{"compound": "fergusonite YNbO4", "space_group": "No. 15", "method": "r2SCAN", "vib. entropy (50 K) [J/(mol K)]": 5.4, "vib. entropy (100 K) [J/(mol K)]": 25.2, "vib. entropy (200 K) [J/(mol K)]": 72.0, "vib. entropy (298 K) [J/(mol K)]": 112.8, "vib. entropy (600 K) [J/(mol K)]": 201.6, "vib. entropy (1000 K) [J/(mol K)]": 274.2}
{"compound": "La2ScAlO6", "space_group": "P21/c", "method": "r2SCAN", "vib. entropy (50 K) [J/(mol K)]": 12, "vib. entropy (100 K) [J/(mol K)]": 48, "vib. entropy (200 K) [J/(mol K)]": 128, "vib. entropy (298 K) [J/(mol K)]": 198, "vib. entropy (600 K) [J/(mol K)]": 349, "vib. entropy (1000 K) [J/(mol K)]": 471}